Calculated properties

We ran r2SCAN on Co₃Zr₂Si (No. 166) and found that its density is 7.87 g/cm³, its energy above competing phases is 63 meV/atom, its cohesive energy is 5.51 eV/atom and its states at Fermi level is 0.62 per eV per atom.
We ran r2SCAN on W₂Co₂Sr₃O₁₂ (No. 115) and found that its density is 7.02 g/cm³ and its cohesive energy is 5.83 eV/atom.
We ran r²SCAN+rVV10 on HgTe (P2/c) and found that its density is 8.79 g/cm³ and its cohesive energy is 1.75 eV/atom. Measurements on HgTe (F-43m) find a cohesive energy of 71.7 kcal/mol. Measurements on HgTe (coloradoite, F-43m) find a density of 8.0855 g/cm³ (X-ray).
When HfPdAg (I4mm) is calculated with r2SCAN, the density is 12.38 g/cm³, the cohesive energy is 4.92 eV/atom and the states at Fermi level is 0.35 per eV per atom.
We ran PBE on perovskite FeCeO₃ and found that its density is 6.76 g/cm³, its energy above competing phases is 91 meV/atom and its cohesive energy is 6.14 eV/atom. Experimentally, FeCeO3 (Pnma) has a density of 6.827 g/cm³ (perovskite, from unit-cell volume).
When Cr₅Cs₆S₈ (No. 107) is calculated with r2SCAN, the density is 3.78 g/cm³, the energy above competing phases is 30 meV/atom and the cohesive energy is 3.48 eV/atom.
When Ag₇FeO₂ (No. 166) is calculated with r2SCAN, the density is 9.12 g/cm³, the energy above competing phases is 15 meV/atom, the cohesive energy is 3.48 eV/atom and the states at Fermi level is 0.23 per eV per atom.
We ran r2SCAN on CuLiP₂N₄ (No. 82) and found that its density is 4.16 g/cm³, its energy above competing phases is 11 meV/atom and its cohesive energy is 4.54 eV/atom.
When TaNiBa₂O₆ (No. 225) is calculated with r²SCAN+U, the density is 7.73 g/cm³ and the states at Fermi level is 0.169 per eV per atom.
We ran r²SCAN+rVV10 on ThCs₂Cl₆ (No. 225) and found that its density is 3.94 g/cm³, its energy above competing phases is 17 meV/atom and its cohesive energy is 4.30 eV/atom.
We ran optB86b-vdW on tungsten sulfide selenide (No. 187) and found that its density is 8.46 g/cm³ and its energy above competing phases is 13 meV/atom.
We ran r2SCAN on Ag₅MgCa (No. 119) and found that its density is 7.24 g/cm³, its energy above competing phases is 2 meV/atom, its cohesive energy is 2.79 eV/atom and its states at Fermi level is 0.31 per eV per atom.
We ran r2SCAN on NaScGe2O6 (Pmc21) (no spin) and found that its density is 5.29 g/cm³ and its cohesive energy is 5.31 eV/atom.
We ran r²SCAN+rVV10 on CsInTe2 (I4/mcm) and found that its density is 5.38 g/cm³, its energy above competing phases is -73 meV/atom and its cohesive energy is 3.03 eV/atom.
When Ga₂U (No. 191) is calculated with r2SCAN, the density is 9.82 g/cm³, the cohesive energy is 4.10 eV/atom and the states at Fermi level is 0.637 per eV per atom. As measured, Ga2U (P6/mmm) has a density of 10.3 g/cm³ (AlB2 type, 298 K, X-ray density, X-ray diffraction).
We ran r2SCAN on half-Heusler SnPtTi and found that its density is 10.14 g/cm³, its energy above competing phases is -259 meV/atom and its cohesive energy is 5.48 eV/atom.
We ran r2SCAN on Fe₂ZnCaO₆ (No. 146) and found that its density is 5.13 g/cm³ and its cohesive energy is 4.82 eV/atom.
We ran r2SCAN on CrFeSr₂AsO₃ (No. 129) and found that its density is 5.52 g/cm³ and its cohesive energy is 5.04 eV/atom.
When BiCsSb (No. 12) is calculated with r²SCAN+rVV10, the density is 5.52 g/cm³, the energy above competing phases is 61 meV/atom and the cohesive energy is 2.40 eV/atom.
We ran r2SCAN on IrMg (No. 221) and found that its density is 12.22 g/cm³, its cohesive energy is 4.71 eV/atom and its states at Fermi level is 0.75 per eV per atom.
We ran r²SCAN+rVV10 on Bi2ThO4F2 (I4/mmm) and found that its density is 9.49 g/cm³ and its cohesive energy is 5.44 eV/atom.
When chrysoberyl-type beryllium chromite is calculated with r²SCAN+U, the density is 4.63 g/cm³ and the energy above competing phases is -15 meV/atom. Measurements on it find a density of 4420 kg/m³.
When In₄Sc (No. 65) is calculated with r2SCAN, the density is 7.17 g/cm³, the energy above competing phases is 34 meV/atom, the cohesive energy is 3.01 eV/atom and the states at Fermi level is 0.39 per eV per atom.
We ran r²SCAN+rVV10 on IrSI (No. 62) and found that its density is 8.09 g/cm³, its energy above competing phases is 121 meV/atom and its cohesive energy is 4.30 eV/atom.
We ran PBEsol on K2BrCl (P4/mmm) and found that its density is 2.436 g/cm³, its mean distance to the nearest neighbour is 3.207 Å, its mean distance from Cl to its 6 nearest neighbours is 3.207 Å and its mean distance from Br to its 6 nearest neighbours is 3.207 Å.
When sodium hexachlorotantalate (No. 132) is calculated with r2SCAN, the density is 3.26 g/cm³ and the cohesive energy is 3.78 eV/atom.
We ran r²SCAN+U on Ru₂MnCa₄LiO₁₂ (No. 14) and found that its density is 4.65 g/cm³, its energy above competing phases is 5 meV/atom and its states at Fermi level is 0.29 per eV per atom.
When AlInSiO₄ (No. 161) is calculated with r2SCAN, the density is 3.35 g/cm³ and the cohesive energy is 5.81 eV/atom.
We ran r2SCAN on Be₂RuNi (No. 225) and found that its density is 7.63 g/cm³, its cohesive energy is 4.98 eV/atom and its states at Fermi level is 0.48 per eV per atom.
We ran r²SCAN+rVV10 on TiCu₂Cs₂Se₄ (No. 132) and found that its density is 5.20 g/cm³, its energy above competing phases is -61 meV/atom and its cohesive energy is 3.99 eV/atom.
We ran r²SCAN+rVV10 on CuMnSeI (P3m1) and found that its density is 5.29 g/cm³, its energy above competing phases is 69 meV/atom and its cohesive energy is 3.46 eV/atom.
When Fe4O5F (P1) is calculated with r²SCAN+U, the density is 5.08 g/cm³ and the energy above competing phases is 42 meV/atom.